We ran derived from the RPA on the spins' coupling (on r2SCAN+U's orbitals) on NiAs-type VTe and found that its RPA stabilization energy of the lowest antiferro- or ferrimagnetic order over FM is 194 meV per magnetic atom.